First-principles data

tetragonal Ca2Zn7In (P-4m2, tetragonal) by DFT (r2SCAN) -> volume of the unit cell 194.8 Å³, number of formula units Z 1
monoclinic MnPt2Co3 (C2/m, monoclinic) by hybrid DFT (HSE06) (remark: doubtful: the cell isn't fully relaxed) -> unit-cell volume (Z = 2) 167.9 Å³, volume per atom 13.99 Å³
tetragonal Co2Ni2GeSi (P4mm, tetragonal) by DFT (r2SCAN) (remark: doubtful) -> cell volume V (6 atoms) 69.35 Å³
rhombohedral La2OSeF2 (R-3m, rhombohedral) by SevenNet-0 (machine-learned potential) -> volume of the conventional unit cell (hexagonal axes) 675.7 Å³, number of formula units Z 6, volume per atom 18.77 Å³
tetragonal SrMnIrP2 (I-4m2, tetragonal) by DFT (r2SCAN) -> unit cell volume (Z = 2) 178.3 Å³
orthorhombic YPtRh2O6 (Cmmm, orthorhombic) by DFT (r2SCAN) -> volume of the conventional unit cell (Z = 2) 234.2 Å³
tetragonal NaAgGa2Te4 (I-42m, tetragonal) by DFT-PBEsol -> volume of the unit cell 503.8 Å³, number of formula units Z 2, volume per atom 31.49 Å³
orthorhombic Y4PuSe5 (Immm, orthorhombic) by DFT (r2SCAN) -> conventional cell volume (20 atoms) 485.0 Å³, volume per atom 24.25 Å³
orthorhombic Mn2Fe4PtNi5 (Pmm2, orthorhombic) by PET-OMat-S (machine-learned potential) -> volume of the conventional unit cell (Z = 1) 139.3 Å³
2H-SiC (P63mc) by DFT-PBE -> volume of the conventional unit cell (4 atoms) 42.21 Å³
orthorhombic Cs2NaAlP2 (Ibam, orthorhombic) by r2SCAN+rVV10 -> cell volume V (Z = 4) 680.9 Å³, volume per atom 28.37 Å³
monoclinic Cs3CePu2Se6 (C2/m, monoclinic) by r2SCAN+rVV10 -> unit cell volume (24 atoms) 819.1 Å³
trigonal Co2AlSn2 (P-3m1, trigonal) by MS0 -> cell volume (Z = 1) 77.85 Å³, volume per atom 15.57 Å³
YNi3Si2 (P6/mmm) by DFT (r2SCAN) -> cell volume (Z = 1) 82.32 Å³
orthorhombic Ag2Si2O5 (Ccc2, orthorhombic) by DFT (r2SCAN) -> cell volume V 522.0 Å³, number of formula units Z 4
trigonal CaGaAlSi2 (P3m1, trigonal) by DFT (r2SCAN) -> unit cell volume (Z = 1) 104.8 Å³
rhombohedral Sn2GeSi (R3m, rhombohedral) by DFT-PBE -> volume of the conventional unit cell (hexagonal axes) 350.6 Å³, number of formula units Z 3, volume per atom 29.22 Å³
tetragonal LaCoIrGe2 (I-4m2, tetragonal) by N12 -> cell volume 173.3 Å³, number of formula units Z 2
hexagonal KTaS3 (P63mc, hexagonal) by HSEsol -> unit cell volume (Z = 2) 249.6 Å³, volume per atom 24.96 Å³
rhombohedral AgSn5As3P (R3m, rhombohedral) by r2SCAN+rVV10 -> unit cell volume (hexagonal axes, Z = 3) 695.1 Å³
cubic xenon (Fm-3m, cubic) by PET-OMAD-S+D3(BJ) (machine-learned potential) -> conventional cell volume 220.4 Å³, number of atoms in the cell 4
monoclinic Cs2WO2S2 (C2/c, monoclinic) by DFT (r2SCAN) -> unit cell volume (28 atoms) 820.3 Å³, volume per atom 29.30 Å³
trigonal PbBi2O6 (P-31m, trigonal) by DFT (r2SCAN) -> unit cell volume (Z = 1) 144.7 Å³, volume per atom 16.08 Å³
Na2CO3 (Cc) by DFT (r2SCAN) -> cell volume V (Z = 4) 269.8 Å³, volume per atom 11.24 Å³
tetragonal Pd2SeS (I4/mmm, tetragonal) by r2SCAN+rVV10 -> cell volume V 295.7 Å³, number of atoms in the cell 16, volume per atom 18.48 Å³
tetragonal GdYIn2Al4 (P4/mmm, tetragonal) by DFT-PBEsol -> unit cell volume 164.3 Å³, number of formula units Z 1
rhombohedral CaPdBi2O6 (R3, rhombohedral) by DFT-PBEsol -> unit cell volume (hexagonal axes) 415.0 Å³, number of atoms in the cell 30
monoclinic CuZnP2O7 (C2, monoclinic) by DFT (r2SCAN) -> cell volume 238.5 Å³, number of atoms in the cell 22, volume per atom 10.84 Å³
tetragonal scheelite bismuth orthovanadate by DFT-PBEsol -> unit cell volume (24 atoms) 301.9 Å³, volume per atom 12.58 Å³
Mg2CdO3 (P-3m1) by DFT (LDA) -> cell volume V 61.03 Å³, number of atoms in the cell 6
cubic MgCdAl4O8 (F-43m, cubic) by DFT-PBEsol -> volume of the conventional unit cell 564.5 Å³, number of formula units Z 4
rhombohedral ScGaP2 (R-3m, rhombohedral) by optB88-vdW -> volume of the unit cell (hexagonal axes) 219.3 Å³, number of atoms in the cell 12